Computed values

## SrCaSi2 in Pmc21
r²SCAN results
quadrupole coupling size (Ca): 1.99 MHz
highest NQR line (Ca): 0.426 MHz

## Ho2 In1 Pd2 in P4/mbm, No. 127
r²SCAN results
quadrupole coupling size (In): 173 MHz
highest NQR line (In): 28.8 MHz

## Lu(OH)2Cl in Pnma
r2SCAN+rVV10 results
quadrupole coupling size (Cl): 10.8 MHz
highest NQR line (Cl): 5.63 MHz

## C6H6BBrO2 in P-1
r2SCAN+rVV10 results
quadrupole coupling size (Br): 542 MHz
highest NQR line (Br): 271 MHz

## tetragonal SZO in I4/mcm, No. 140
r²SCAN results
quadrupole coupling size (Zr): 0.420 MHz
highest NQR line (Zr): 0.126 MHz

## Ag2 In1 O4 Y1 in P-3m1, No. 164
r²SCAN results
quadrupole coupling size (In): 183 MHz
highest NQR line (In): 30.4 MHz

## Bi1 In3 K4 O8 in R-3m, No. 166
r²SCAN results
quadrupole coupling size (In): 124 MHz
highest NQR line (In): 20.6 MHz

## K6CuF12 in R-3
r²SCAN results
quadrupole coupling size (Cu): 0.596 MHz
highest NQR line (Cu): 0.298 MHz

## Co1 Cu1 Ga1 Zn1 in P4mm, No. 99
r²SCAN results
quadrupole coupling size (Cu): 13.0 MHz
highest NQR line (Cu): 6.64 MHz
field gradient Vzz (Zn): 1.12 ×10²¹ V/m²
field gradient's asymmetry (Zn): 0.65
quadrupole coupling size (Zn): 3.30 MHz
highest NQR line (Zn): 0.925 MHz

## Hf1 In1 Ru2 in P4/mmm, No. 123
r²SCAN results
quadrupole coupling size (Hf): 297 MHz
highest NQR line (Hf): 63.7 MHz
field gradient Vzz (In): 4.94 ×10²¹ V/m²
field gradient's asymmetry (In): 0.00
quadrupole coupling size (In): 92.3 MHz
highest NQR line (In): 15.4 MHz

## As1 Cs1 H1 Tl1 in P3m1, No. 156
r2SCAN+rVV10 results
quadrupole coupling size (H): 0.091 MHz
highest NQR line (H): 0.068 MHz

## Au1 Rb1 Se2 Zn1 in Cmme, No. 67
r2SCAN+rVV10 results
quadrupole coupling size (Zn): 5.04 MHz
highest NQR line (Zn): 1.50 MHz
field gradient Vzz (Se): 11.5 ×10²¹ V/m²
field gradient's asymmetry (Se): 0.37